{"formula": "Cm2CBr2", "sg": "#164", "xc": "r2SCAN+rVV10", "sizes of spin moments (with spin-orbit coupling, Cm) [μB]": 6.42, "sizes of spin moments (with spin-orbit coupling, C) [μB]": 0.25, "net spin moment (with spin-orbit coupling) [μB per formula unit]": 13.66}
{"formula": "Li2Tl2NpTe4", "sg": "#12", "xc": "r2SCAN+rVV10", "sizes of spin moments (with spin-orbit coupling, Np) [μB]": 3.15}
{"formula": "CsHgBeF6", "sg": "C2", "xc": "r2SCAN", "sizes of spin moments (with spin-orbit coupling, Hg) [μB]": 0.29}
{"formula": "Ni2Pd5Au2", "sg": "#2", "xc": "r2SCAN", "sizes of spin moments (with spin-orbit coupling, Ni) [μB]": 1.12, "sizes of spin moments (with spin-orbit coupling, Pd) [μB]": 0.18, "net spin moment (with spin-orbit coupling) [μB per formula unit]": 2.99}
{"formula": "NiIrO4", "sg": "#109", "xc": "r2SCAN+U", "sizes of spin moments (with spin-orbit coupling, Ni) [μB]": 1.36, "sizes of spin moments (with spin-orbit coupling, Ir) [μB]": 0.14, "net spin moment (with spin-orbit coupling) [μB per formula unit]": 1.04}
{"formula": "Zr2TiAuO", "sg": "P4/mmm", "xc": "r2SCAN", "sizes of spin moments (with spin-orbit coupling, Ti) [μB]": 0.81}
{"formula": "FeTa3(PO4)6", "sg": "#146", "xc": "r2SCAN+U", "sizes of spin moments (with spin-orbit coupling, Fe) [μB]": 4.11, "net spin moment (with spin-orbit coupling) [μB per formula unit]": 5.00}
{"formula": "Tl2AlCr2Se6", "sg": "#12", "xc": "r2SCAN", "sizes of spin moments (with spin-orbit coupling, Cr) [μB]": 2.89, "net spin moment (with spin-orbit coupling) [μB per formula unit]": 5.58}
{"formula": "NaLiOsBr6", "sg": "#163", "xc": "r2SCAN+rVV10", "sizes of spin moments (with spin-orbit coupling, Os) [μB]": 1.11}
{"formula": "CsGdZnTe2Se", "sg": "Cmcm", "xc": "r2SCAN+rVV10", "sizes of spin moments (with spin-orbit coupling, Gd) [μB]": 6.97}
{"formula": "RaCr(AsO4)2", "sg": "#12", "xc": "r2SCAN+U", "sizes of spin moments (with spin-orbit coupling, Cr) [μB]": 1.73}
{"formula": "LaPuH2Cl4", "sg": "#187", "xc": "r2SCAN+rVV10", "sizes of spin moments (with spin-orbit coupling, Pu) [μB]": 4.16}
{"formula": "Ba2LuUO6", "sg": "I4/m", "xc": "r2SCAN+U", "sizes of spin moments (with spin-orbit coupling, U) [μB]": 0.84}
{"formula": "Ba2Cu2CoAmO7", "sg": "#25", "xc": "r2SCAN+U", "sizes of spin moments (with spin-orbit coupling, Cu) [μB]": 0.60, "sizes of spin moments (with spin-orbit coupling, Co) [μB]": 2.03, "sizes of spin moments (with spin-orbit coupling, Am) [μB]": 5.00}
{"formula": "KCmCl4", "sg": "#2", "xc": "r2SCAN+rVV10", "sizes of spin moments (with spin-orbit coupling, Cm) [μB]": 6.49}
{"formula": "Rb3PbPu3Se8", "sg": "#166", "xc": "r2SCAN+rVV10", "sizes of spin moments (with spin-orbit coupling, Pu) [μB]": 4.21, "net spin moment (with spin-orbit coupling) [μB per formula unit]": 12.58}
{"formula": "GdBi3O4Cl4", "sg": "Pmm2", "xc": "r2SCAN+rVV10", "sizes of spin moments (with spin-orbit coupling, Gd) [μB]": 6.85}
{"formula": "Na2CePaSe4", "sg": "#10", "xc": "r2SCAN+rVV10", "sizes of spin moments (with spin-orbit coupling, Ce) [μB]": 1.11, "sizes of spin moments (with spin-orbit coupling, Pa) [μB]": 1.21, "net spin moment (with spin-orbit coupling) [μB per formula unit]": 2.91}
{"formula": "AcFePuO6", "sg": "#149", "xc": "r2SCAN+U", "sizes of spin moments (with spin-orbit coupling, Fe) [μB]": 3.99, "sizes of spin moments (with spin-orbit coupling, Pu) [μB]": 1.83}
{"formula": "Np2O3Cl4", "sg": "#2", "xc": "r2SCAN+rVV10", "sizes of spin moments (with spin-orbit coupling, Np) [μB]": 1.61}
{"formula": "PbPdNpO6", "sg": "P-31c", "xc": "r2SCAN", "sizes of spin moments (with spin-orbit coupling, Np) [μB]": 0.96}
{"formula": "FeCoIr4", "sg": "#36", "xc": "r2SCAN", "sizes of spin moments (with spin-orbit coupling, Fe) [μB]": 3.08, "sizes of spin moments (with spin-orbit coupling, Co) [μB]": 1.84}
{"formula": "CeIr2Si", "sg": "I41/amd", "xc": "r2SCAN", "sizes of spin moments (with spin-orbit coupling, Ce) [μB]": 0.66}
{"formula": "Na2Ce2USe6", "sg": "#12", "xc": "r2SCAN+rVV10", "sizes of spin moments (with spin-orbit coupling, Ce) [μB]": 1.00, "sizes of spin moments (with spin-orbit coupling, U) [μB]": 1.86, "net spin moment (with spin-orbit coupling) [μB per formula unit]": 1.90}